r2SCAN gives YPo (Fm-3m, cubic) a ΔH_f of -1.12 eV/atom.
r2SCAN predicts that MnNi6As (Fm-3m, cubic) has a ΔH_f of -0.14 eV/atom.
r2SCAN predicts that MgGa2SnP4 (I-4, tetragonal) has a ΔH_f of -0.45 eV/atom.
BEEF-vdW predicts that In2Se (C2/m, monoclinic) (remark: doubtful: it includes the strain energy of another functional's geometry) has a ΔH_f of -0.27 eV/atom.
r2SCANh gives tetragonal KO2 a ΔH_f of -0.93 eV/atom. Measurements on KO2 (I4/mmm) find a formation enthalpy of -284.93 kJ/mol (298 K).
LDA gives NaInO2 (R-3m, rhombohedral) a ΔH_f of -1.91 eV/atom.
r2SCAN predicts that Na2VAs2 (Ibam) has a ΔH_f of -0.60 eV/atom.
vdW-DF-cx predicts that cotunnite-type SrH2 has a ΔH_f of -0.62 eV/atom. Experimentally, it has a formation enthalpy of -0.622 eV/atom (298 K).
r2SCAN predicts that CaLaZn2Si2 (P-3m1, trigonal) has a ΔH_f of -0.63 eV/atom.
WC predicts that Zr3CuZn2 (P4/mmm, tetragonal) (remark: doubtful: it includes the strain energy of another functional's geometry) has a ΔH_f of -0.24 eV/atom.
r2SCAN predicts that TlNbO(P2O7) (P21/c, monoclinic) has a ΔH_f of -2.40 eV/atom.
r2SCAN gives Ba2InF7 (P21/c, monoclinic) a ΔH_f of -3.69 eV/atom.
HSE06 predicts that La2N (P4/mmm) (remark: doubtful: it includes the strain energy of another functional's geometry) has a ΔH_f of -0.84 eV/atom.
r2SCAN gives V2WRu (P4/mmm) a ΔH_f of -0.26 eV/atom.
r2SCAN gives Pd8SnSb2 (Cm, monoclinic) a ΔH_f of -0.44 eV/atom.
r2SCAN+rVV10 gives LaAuGa6 (P4/mmm, tetragonal) (remark: doubtful: it includes the strain energy of another functional's geometry) a ΔH_f of -0.48 eV/atom.